First-principles data

Crystal	Space group	Case	measured	Theory	Remark	Result
HfZrO4	Pc	Y on Hf's site next to Y on Hf's site, an ordered alloy	-	DFT-r2SCAN	-	(0/2-) charge transition level above the VBM 0.11 eV
La2Zn2O5	Pnma, orthorhombic	N_O, Wyckoff position 4c at (0.4, 0.25, 0.88)	-	r²SCAN with HSE06 band edges	further charges may be stable	(0/1-) charge transition level above the VBM 0.30 eV; (0/1-) charge transition level below the CBM 3.09 eV
V2O5 (divanadium pentoxide)	Cc, monoclinic	Vac_V, 4a (0, 0.13, 0)	-	r²SCAN with HSE06 band edges	-	(3+/2+) charge transition level above the VBM 1.41 eV; (3+/2+) charge transition level below the CBM 1.56 eV; (1-/5-) charge transition level above the VBM 2.44 eV; (1-/5-) charge transition level below the CBM 0.54 eV
3C-carborundum	F-43m, cubic	Mg_Si	-	r²SCAN with HSE06 band edges	further charges may be stable	(1-/2-) charge transition level above the VBM 1.39 eV; (1-/2-) charge transition level below the CBM 0.84 eV
Mg5(BO3)3F	Pnma	interstitial F	-	r²SCAN with HSE06 band edges	-	(1+/0) charge transition level above the VBM 0.34 eV; (1+/0) charge transition level below the CBM 6.93 eV; (0/1-) charge transition level above the VBM 2.00 eV; (0/1-) charge transition level below the CBM 5.26 eV
cubic La2O3	Ia-3	O vacancy	-	r²SCAN with HSE06 band edges	-	(2+/1+) charge transition level above the VBM 2.97 eV; (2+/1+) charge transition level below the CBM 1.96 eV; (1+/0) charge transition level above the VBM 4.13 eV; (1+/0) charge transition level below the CBM 0.79 eV; (0/1-) charge transition level above the VBM 4.42 eV; (0/1-) charge transition level below the CBM 0.51 eV
K3NaTh2O6	C2/c, monoclinic	Th_Na	-	r²SCAN with HSE06 band edges	-	(3+/2+) charge transition level above the VBM 4.20 eV; (3+/2+) charge transition level below the CBM 1.07 eV; (2+/1+) charge transition level above the VBM 4.63 eV; (2+/1+) charge transition level below the CBM 0.63 eV; (1+/0) charge transition level above the VBM 4.75 eV; (1+/0) charge transition level below the CBM 0.51 eV
Sr7Zr(BO3)6	R-3, rhombohedral	Zr_Sr, 3a (0, 0, 0)	-	DFT-HSE06	further charges may be stable	(2+/1+) charge transition level above the VBM 4.93 eV; (2+/1+) charge transition level below the CBM 0.93 eV; (1+/0) charge transition level above the VBM 5.08 eV; (1+/0) charge transition level below the CBM 0.79 eV
Na8Si7O18	R-3m, rhombohedral	V_O, 18h position, fractional coordinates 0.08, 0.92, 0.09	-	DD-RSH-CAM	The perfect crystal gains by a distortion that a defect or a carrier set off in another calculation, so it is probably unstable at 0 K, and these numbers are for the undistorted form	(2+/1+) charge transition level above the VBM 4.33 eV; (2+/1+) charge transition level below the CBM 4.91 eV; (1+/0) charge transition level above the VBM 5.48 eV; (1+/0) charge transition level below the CBM 3.76 eV; (0/1-) charge transition level above the VBM 8.43 eV; (0/1-) charge transition level below the CBM 0.81 eV
Ba2CaC6O6N6	R-3	Ca vacancy	-	r²SCAN with HSE06 band edges	further charges may be stable	(1-/2-) charge transition level above the VBM 1.76 eV; (1-/2-) charge transition level below the CBM 4.27 eV
rhombohedral barium metatitanate	-	Cu_Ti	-	r²SCAN with HSE06 band edges	further charges may be stable	(1-/2-) charge transition level above the VBM 1.58 eV; (1-/2-) charge transition level below the CBM 2.38 eV; (2-/3-) charge transition level above the VBM 2.79 eV; (2-/3-) charge transition level below the CBM 1.17 eV
Zn4TeSe3	R3m, rhombohedral	H_i	-	DD-RSH-CAM	-	(1+/1-) charge transition level above the VBM 1.16 eV; (1+/1-) charge transition level below the CBM 0.85 eV
PdGeSeS2	C2/m, monoclinic	Gd_Pd	-	r²SCAN+rVV10 with HSE06 band edges	4f levels left out	(1+/0) charge transition level above the VBM 1.64 eV; (1+/0) charge transition level below the CBM 0.40 eV; (0/1-) charge transition level above the VBM 1.91 eV; (0/1-) charge transition level below the CBM 0.14 eV
NaVO2F2	P2_1, monoclinic	Vac_Na	-	DFT-HSE06	-	(0/1-) charge transition level above the VBM 1.30 eV; (0/1-) charge transition level below the CBM 2.56 eV
amorphous La18.18O63.64Si18.18	-	Re_Si, average over sites	-	DFT-r2SCAN	the same calculation in HSE06 failed its lab check; a learned potential made the glass	(3+/2+) charge transition level above the VBM 1.01 eV; (2+/1+) charge transition level above the VBM 1.91 eV; (1+/0) charge transition level above the VBM 2.46 eV; (0/1-) charge transition level above the VBM 3.16 eV; (2+/0) charge transition level above the VBM 2.18 eV
Ba3Sr3Sb2N2	P63/mmc	O on Sb's site, site 2a at 0 0 0	-	DFT-HSE06	-	(1+/0) charge transition level above the VBM 0.85 eV; (1+/0) charge transition level below the CBM 0.50 eV
hafnon (hafnium(IV) silicate)	-	N_O–V_O center	-	PBE0	the host may rearrange around N_O–v_O(+7); N_O–v_O(+7) may not be converged; the host may rearrange around N_O–v_O(+6); N_O–v_O(+6) may not be converged	(7+/6+) charge transition level above the VBM 0.61 eV
3R-indium(II) selenide	-	F_Se, 3a (0, 0, 0.28)	-	r²SCAN+rVV10 with HSE06 band edges	further charges may be stable	(1+/1-) charge transition level above the VBM 0.83 eV; (1+/1-) charge transition level below the CBM 0.32 eV
monoclinic aluminum orthoniobate	-	O_i	-	r²SCAN with HSE06 band edges	-	(1+/0) charge transition level above the VBM 1.13 eV; (1+/0) charge transition level below the CBM 3.54 eV; (0/1-) charge transition level above the VBM 2.37 eV; (0/1-) charge transition level below the CBM 2.30 eV; (1-/2-) charge transition level above the VBM 2.50 eV; (1-/2-) charge transition level below the CBM 2.18 eV
Cu2TiSe3	C2/m, monoclinic	V_Se, Wyckoff 4i, at 0.42 0 0.64 in direct coordinates	-	r²SCAN with HSE06 band edges	-	(2+/1+) charge transition level above the VBM 0.40 eV; (2+/1+) charge transition level below the CBM 0.44 eV; (1+/0) charge transition level above the VBM 0.65 eV; (1+/0) charge transition level below the CBM 0.19 eV; (0/1-) charge transition level above the VBM 0.76 eV; (0/1-) charge transition level below the CBM 0.08 eV
quartz (silicon(IV) oxide)	P3_221, trigonal	H_O	-	DFT-HSE06	-	(1+/0) charge transition level above the VBM 5.01 eV; (1+/0) charge transition level below the CBM 2.80 eV; (0/1-) charge transition level above the VBM 5.17 eV; (0/1-) charge transition level below the CBM 2.64 eV
Ba4SrO5	I4/m, tetragonal	Pr_Sr	-	DFT-HSE06	4f levels left out	(1+/0) charge transition level above the VBM 3.49 eV; (1+/0) charge transition level below the CBM 0.00 eV
Sr4Se3S	P4/mmm, tetragonal	Se_i	-	DFT-HSE06	-	(2+/1+) charge transition level above the VBM 0.13 eV; (2+/1+) charge transition level below the CBM 2.97 eV; (1+/0) charge transition level above the VBM 0.16 eV; (1+/0) charge transition level below the CBM 2.94 eV
BaAg2S2	P-3m1	interstitial H	-	r²SCAN with HSE06 band edges	-	(1+/1-) charge transition level above the VBM 1.48 eV; (1+/1-) charge transition level below the CBM 0.49 eV
Bi3Ga5O12	Ia-3d	Si on Ga's site, site 24d at 0.38 0 0.25	-	DFT-HSE06	further charges may be stable	(1+/0) charge transition level above the VBM 4.10 eV; (1+/0) charge transition level below the CBM 0.31 eV
La3ZnGaSe7	P63	Se vacancy, site 6c at 0.09 0.57 0.73	-	DD-RSH-CAM	further charges may be stable	(2+/0) charge transition level above the VBM 1.25 eV; (2+/0) charge transition level below the CBM 1.44 eV
La2ScAlO6	P2_1/c, monoclinic	Al_Sc	-	DFT-HSE06	-	(2+/0) charge transition level above the VBM 0.51 eV; (2+/0) charge transition level below the CBM 5.40 eV
Ga3AlN4	Pm	Ga vacancy, site 1a at 0.5 0 0.67	-	DFT-HSE06	-	(0/1-) charge transition level above the VBM 1.63 eV; (0/1-) charge transition level below the CBM 2.08 eV; (1-/2-) charge transition level above the VBM 2.05 eV; (1-/2-) charge transition level below the CBM 1.67 eV; (2-/3-) charge transition level above the VBM 2.47 eV; (2-/3-) charge transition level below the CBM 1.25 eV
Ca4NiO6	R-3c, rhombohedral	Ni_i	-	r²SCAN with HSE06 band edges	further charges may be stable	(3+/2+) charge transition level above the VBM 0.38 eV; (3+/2+) charge transition level below the CBM 2.66 eV; (2+/1+) charge transition level above the VBM 1.55 eV; (2+/1+) charge transition level below the CBM 1.49 eV; (1+/0) charge transition level above the VBM 2.47 eV
Cu2CdSiTe2Se2	Fmm2, orthorhombic	V_Cd	-	r²SCAN+rVV10 with HSE06 band edges	-	(0/1-) charge transition level above the VBM 0.04 eV; (0/1-) charge transition level below the CBM 1.14 eV; (1-/2-) charge transition level above the VBM 0.18 eV; (1-/2-) charge transition level below the CBM 1.00 eV
monoclinic zirconium(IV) oxide	P2_1/c, monoclinic	N_O–Ti_Zr center	-	DFT-HSE06	-	(4+/3+) charge transition level above the VBM 1.09 eV; (4+/3+) charge transition level below the CBM 4.12 eV; (3+/2+) charge transition level above the VBM 1.96 eV; (3+/2+) charge transition level below the CBM 3.25 eV; (2+/1-) charge transition level above the VBM 2.00 eV; (2+/1-) charge transition level below the CBM 3.21 eV
alpha-gallium sesquioxide	-	N_O	Ga2O3 (β, C2/m): defect level above the valence band 0.165 eV (film, for N, acceptor)	r²SCAN with HSE06 band edges	-	(0/1-) charge transition level above the VBM 2.31 eV; (0/1-) charge transition level below the CBM 2.31 eV